DFT results

As measured, MgFe2O4 (spinel, Fd-3m) has a saturation moment per atom of 0.157 μB (extrapolated to 0 K). Calculations on MgFe2O4 (Imma) with PBE+U yield a net magnetization of 0.00 μB per atom.
Calculations on CsAgCu<sub>2</sub>Br<sub>4</sub> (I222, No. 23) with r2SCAN+rVV10 yield a b-axis hole effective mass of 1.4 m0, a hole mass parallel to the c-axis of 2.2 m0 and a m<sub>h</sub>* along a of 3.3 m0.
Calculations on AgPt2S4 (P2/m) with HSE06+SOC yield a relaxation-time-normalized electrical conductivity of the undoped crystal along its most conductive axis at 600 K of 0.00013 ×10¹⁸ per Ω m s, a relaxation-time-normalized electrical conductivity of the undoped crystal along its most conductive axis at 900 K of 0.0090 ×10¹⁸ per Ω m s, an undoped σ/τ along the second-best conducting axis at 600 K of 0.00011 ×10¹⁸ per Ω m s, an undoped σ/τ along the second-best conducting axis at 900 K of 0.0079 ×10¹⁸ per Ω m s, a smallest principal value of intrinsic σ/τ at 600 K of 0.00011 ×10¹⁸ per Ω m s and a smallest principal value of intrinsic σ/τ at 900 K of 0.0076 ×10¹⁸ per Ω m s.
With r²SCAN, we obtain for NbFeIrGa (F-43m, No. 216) a per-atom electron population of the occupied Nb(4d) states of 4.2, a Nb 4d-band center vs. E<sub>F</sub> (occupied states) of -3.33 eV, a per-atom electron population of the occupied Fe(3d) states of 6.8, a Fe 3d-band center vs. E<sub>F</sub> (occupied states) of -2.06 eV, a per-atom electron population of the occupied Ir(5d) states of 7.9 and an Ir 5d-band center vs. E<sub>F</sub> (occupied states) of -3.68 eV.
With r2SCAN+U+rVV10, we obtain for AgCuF<sub>5</sub> (C2/m, No. 12) an energy separation between the spin-up and spin-down valence band maxima of 0.95 eV and a conduction band edge splitting ΔE<sub>c</sub> between spin channels of 0.58 eV.
Calculations on hole carriers in La<sub>3</sub>Ga<sub>2</sub>AlO<sub>9</sub> (P-3m1, No. 164) with HSE06+SOC yield a Seebeck coefficient at 600 K and a carrier concentration of 1e+18 cm⁻³ of 831 μV/K, a Seebeck coefficient at 600 K and a carrier concentration of 1e+19 cm⁻³ of 633 μV/K, a Seebeck coefficient at 600 K and a carrier concentration of 1e+20 cm⁻³ of 435 μV/K and a Seebeck coefficient at 600 K and a carrier concentration of 1e+21 cm⁻³ of 244 μV/K.
Calculations on Mn3Fe (I4/mmm) with r2SCAN+SOC yield a magnetic anisotropy constant K of -1.46 MJ/m³, a MCA energy of -0.12 meV per magnetic atom and a spin magnetization μ₀M of 1.20 T.
With SevenNet-l3i5 (machine-learned potential), we obtain for Ga3B2P2Sb3 (I-4m2) (remark: doubtful: it relaxed to a cell whose proportions differ from the given one's by over 8%) an E<sub>f</sub> of 0.07 eV/atom.
With HSE06, we obtain for InGa2AlAs4 (Amm2) (-1% uniaxial strain along [100]) (remark: without LO-TO splitting) an ω<sub>max</sub>(Γ) of 358 cm-1.
Calculations on Sc<sub>2</sub>InC (P6<sub>3</sub>/mmc, No. 194) with r²SCAN yield a per-atom electron population of the occupied Sc(3d) states of 1.7, a per-atom electron population of the occupied In(5s) states of 1.3, an In 5s-band center vs. E<sub>F</sub> (occupied states) of -4.85 eV, a per-atom electron population of the occupied In(5p) states of 2.3, an In 5p-band center vs. E<sub>F</sub> (occupied states) of -1.86 eV and a per-atom electron population of the occupied C(2p) states of 3.5.
Calculations on hole carriers in α-LiFeO2-type LiInO<sub>2</sub> with r2SCAN+SOC yield a maximum power factor divided by relaxation time at 300 K of 24 ×10¹⁰ W/(m K² s), a maximum power factor divided by relaxation time at 600 K of 64 ×10¹⁰ W/(m K² s) and a maximum power factor divided by relaxation time at 900 K of 97 ×10¹⁰ W/(m K² s).
With r2SCAN+rVV10, we obtain for Cs2Ag2USe4 (C2/m) an E<sub>f</sub> of -1.18 eV/atom.
Calculations on Ba<sub>2</sub>Au<sub>6</sub>GaBi (C2/m, No. 12) with r²SCAN yield a L* of 80, a CIELAB a* (+ red, − green) of 1, a color parameter b* of 3 and a C* of 3.
With r²SCAN, we obtain for RhIrPt6 (P4/mmm) a R(450 nm) of 74 %, a R(550 nm) of 77 %, a R(633 nm) of 79 % and a R(650 nm) of 80 %.
With r2SCAN+U, we obtain for CrSiF6 (P-1) (at 600 K) a phonon thermal conductivity of 2.1 W/(m K), an isotopically pure lattice thermal conductivity of 2.1 W/(m K), a lattice thermal conductivity at a grain size of 100 nm of 2.0 W/(m K), a lattice contribution to the thermal diffusivity of 0.65 mm²/s, an isochoric heat capacity per unit volume of 3.25 MJ/(m³ K) and a mode-heat-capacity-weighted average anharmonic linewidth as a percentage of frequency of 6.7.
Calculations on Ba<sub>2</sub>PmInS<sub>5</sub> (Cmc2<sub>1</sub>, No. 36) with r2SCAN+rVV10 shifted to the HSE06 gap yield a refractive index along the a axis at 589 nm of 2.49, an index of refraction along b at a wavelength of 589 nm of 2.44 and a refractive index at 589 nm for light polarized along c of 2.46.